Measurements on YSb (Fm-3m) find a density of 5.97 g/cm³ (298 K) and a cohesive energy of 911 kJ/mol (heats of formation). We ran r²SCAN+rVV10 on CsCl-type YSb (Pm3̄m, no. 221) and found that its mass per unit volume is 6.45 g/cc, its formation energy ΔEcp relative to the most competing phases is 438 meV/atom, its E_coh per atom is 4.54 eV per atom and its DOS at EF is 0.52 per eV per atom.